Calculations on cubic ZrCo4Cd (space group F-43m) with r2SCAN yield a magnetic moment of 5.84 μB/formula unit.

Calculations on LaPt (space group Pmma) with r2SCAN+rVV10 yield a net magnetic moment per formula unit of 0.00 μB.

Calculations on HgGaAlSe4 (space group I-4) with HSE06+D3 yield a magnetic moment of 0.00 μB per formula unit.

With PBE, we obtain for hexagonal EuNiPt (space group P63/mmc) a magnetic moment per formula unit of 6.82 μB.

With r2SCANh, we obtain for triclinic PbMg8Cd15S24 (space group P1) a total spin moment per formula unit of 0.00 μB.

Calculations on trigonal Cr10BSi6 (space group P-31m) with PBE (remark: another spin order may be lower) yield a net moment of 5.98 μB per formula unit.

With PBE+U, we obtain for Eu3Ir4Ge4 (space group I-43m) (remark: other calculations of this phase find no net moment) a net magnetic moment of 21.20 μB per formula unit.

With r2SCAN+rVV10, we obtain for Ba2EuTe3 (space group P-3m1) a magnetic moment of 7.00 μB per formula unit.